Calculated properties

α-gallium(III) fluoride by r²SCAN => orientation-averaged linear CTE (100 K) 8.5 ppm/°C, orientation-averaged linear CTE (200 K) 16.1 ppm/°C, orientation-averaged linear CTE (300 K) 19.1 ppm/°C, orientation-averaged linear CTE (400 K) 20.0 ppm/°C, orientation-averaged linear CTE (500 K) 21.0 ppm/°C, orientation-averaged linear CTE (700 K) 22.0 ppm/°C
scandium monogermanide in Cmcm, no. 63 by r²SCAN => orientation-averaged linear CTE (1000 K) 12.4 ppm/°C